Computed values

Sc6WO12 in R-3 by HSE → calculated direct gap Eg^dir 4.83 eV
TaO2F (tantalum dioxide fluoride) in P3_121 by DD-r2SCANH with spin-orbit coupling → minimum direct energy gap less the fundamental gap with the dielectric-dependent hybrid DD-r²SCANH 0.15 eV
BaSrNBr in P2/m by PET-OMAD-S (machine-learned potential) → isotropic aggregate VS 2.065 km s⁻¹, Debye temperature (elastic) 230.2 K
BeGeN2 in Pmc21 by r²SCAN → mass density 4.96 g/cm3, E_coh 5.08 eV atom⁻¹